Simulation summary

Within r2SCAN meta-GGA, HfTi2Ni4Sb4 (space group I-42m) (at 300 K) is found to have a κ_lat of 8.9 W/m·K, a lattice thermal conductivity without isotope scattering of 9.0 W/m·K, a κ_ph with boundary scattering for 100 nm grains of 4.6 W/m·K, a lattice contribution to the thermal diffusivity of 4.3 mm²/s, an isochoric volumetric heat capacity of 2.05 MJ/(m³ K) and a heat-capacity-weighted anharmonic phonon linewidth as a percentage of frequency of 0.55. Within HSE06 hybrid DFT, Cs2RbTl2Br7 (space group I4/mmm) is found to have a calculated energy gap including spin-orbit interaction of 0.00 eV.